crystal; symmetry; functional; result
tetragonal Nb₅Ir₄Pt; P4/mmm, tetragonal; r²SCAN; "energy above hull (E_hull) 0.0 meV per atom; atomisation energy per atom 7.25 eV/atom; N(EF) 0.74 per eV per atom; bare electronic specific heat coefficient γ 17.5 mJ/(mol K²); calculated density 14.91 g cm⁻³; spin-orbit-corrected formation energy per atom -0.610 eV/atom"
Nb3CrGa2C2; P3m1; r²SCAN; "energy above hull (E_hull) 55 meV per atom; atomisation energy per atom 5.92 eV/atom; N(EF) 0.40 per eV per atom; bare electronic specific heat coefficient γ 7.44 mJ/(mol K²); calculated density 7.38 g cm⁻³"
tetragonal Ra₃In₂O₅Cl₂; I4/mmm, tetragonal; r²SCAN; "heat capacity Cv at 50 K 89 J/(mol K); heat capacity Cv at 100 K 173 J/(mol K); heat capacity Cv at 200 K 242 J/(mol K); heat capacity Cv at 298 K 268 J/(mol K); heat capacity Cv at 600 K 290 J/(mol K); heat capacity Cv at 1000 K 296 J/(mol K)"
monoclinic Hf₄Fe₂In₅; P2/m, monoclinic; r²SCAN; "energy above hull (E_hull) 7 meV per atom; atomisation energy per atom 4.50 eV/atom; N(EF) 0.40 per eV per atom; bare electronic specific heat coefficient γ 10.4 mJ/(mol K²); calculated density 10.52 g cm⁻³; spin-orbit-corrected formation energy per atom -0.252 eV/atom"